Simulation summary

1. Lu2 Pd1 Si3 [Pmm2]: DFT (r2SCAN) unit cell volume (Z = 1) 110.1 Å³
2. Na3PbF6 [R3]: rev-vdW-DF2 unit cell volume (hexagonal axes) 455.4 Å³, number of formula units Z 3
3. LiSrAs [Pnma]: DFT (PBE) unit cell volume (Z = 4) 281.5 Å³
4. layered perovskite Sr2RuO4 [I4/mmm]: vdW-DF3-opt2 unit cell volume (Z = 2) 189.7 Å³, volume per atom 13.55 Å³
5. As1 P2 Y3 [P-3m1]: DFT (r2SCAN) unit cell volume 141.1 Å³, number of formula units Z 1
6. MgO [Fm-3m]: DFT (LDA) unit cell volume 72.09 Å³, number of atoms in the cell 8
7. As1 Ge1 Pb1 Sb1 [R3m]: DFT (LDA) unit cell volume (hexagonal axes, 12 atoms) 323.5 Å³, volume per atom 26.96 Å³
8. Ca1 Cd2 K2 Te4 [C2/m]: hybrid DFT (HSE06) unit cell volume 640.2 Å³, number of formula units Z 2
9. beta-LiAsSe2: r²SCAN+rVV10 unit cell volume 351.4 Å³, number of atoms in the cell 16
10. Ni1 Pt1 W2 [Pmm2]: EAM (force field) unit cell volume 61.42 Å³, number of atoms in the cell 4, volume per atom 15.36 Å³
11. Ga2 Ti1 Zn1 [P4/mmm]: r²SCAN+rVV10 unit cell volume 58.72 Å³, number of atoms in the cell 4, volume per atom 14.68 Å³
12. N3 P1 Zn2 [Cmc2_1]: DFT (r2SCAN) unit cell volume 250.6 Å³, number of atoms in the cell 24
13. Ba1 Cu2 O2 [I4_1/amd]: SevenNet-l3i5 (machine-learned potential) unit cell volume 340.5 Å³, number of atoms in the cell 20
14. Cs2ZnSnSe4 [P2/c]: r²SCAN+rVV10 unit cell volume (Z = 2) 554.4 Å³
15. Bi1 Ca4 I1 Se2 [I4/mmm]: HISS+SOC unit cell volume (Z = 2) 486.2 Å³
16. Rb4HfO4 [I-42m]: DFT (PBEsol) unit cell volume (18 atoms) 520.5 Å³
17. LaTaSi [P4/nmm]: optB86b-vdW unit cell volume 135.4 Å³, number of atoms in the cell 6, volume per atom 22.57 Å³
18. Ru4NiRh3P4 [P-43m]: SevenNet-0 (machine-learned potential) unit cell volume 170.2 Å³, number of atoms in the cell 12
19. In17 Sr2 [R-3m]: DFT (r2SCAN) unit cell volume (hexagonal axes) 1579 Å³, number of formula units Z 3
20. Co1 Cu2 Ni1 Ti4 [P4mm]: SevenNet-l3i5 (machine-learned potential) unit cell volume (Z = 1) 112.6 Å³
21. O6 Ta1 Ti1 V1 [P4_2nm]: DFT (r2SCAN) unit cell volume (Z = 2) 194.8 Å³
22. In2 Ir2 Pt1 Sn1 Y3 [Amm2]: DFT (r2SCAN) unit cell volume (18 atoms) 383.6 Å³
23. Ca1 Ir1 Ni1 P2 [I-4m2]: PET-OMat-S (machine-learned potential) unit cell volume (Z = 2) 153.8 Å³, volume per atom 15.38 Å³
24. Au1 In1 Pd1 [F-43m]: PET-OMAD-S (machine-learned potential) unit cell volume 243.2 Å³, number of formula units Z 4